Computed values

compound, symmetry, case, theory, plasma energy of the free electrons [eV]
Zn3SiAs4, I-42m, -, "r²SCAN+rVV10, from the optical spectrum", 3.94
hexagonal Pd₂Ge, "P6̄2m, #189", -, "r²SCAN, from the optical spectrum", 4.89
Sn₄Se₄I, "I4/m, #87", -, "r²SCAN+rVV10, from the optical spectrum", 3.03
GaMg₉O₈, "P3̄m1, #164", -, "r²SCAN, from the optical spectrum", 3.54
Ga₇N₆, "R3m, #160", -, "r²SCAN, from the optical spectrum", 3.05
Mo₇TaK₈O₂₄, "Pm3̄m, #221", -, "r²SCAN, from the optical spectrum", 4.55
Sc₃La₂O₇, "C2/m, #12", -, "r²SCAN, from the optical spectrum", 2.47
PdMg₂, "P6₂22, #180", -, "r²SCAN, from the optical spectrum", 5.99
AlYC, "Cmcm, #63", "wavelength: 1550, thickness: 10", "r²SCAN, from the optical spectrum", 2.75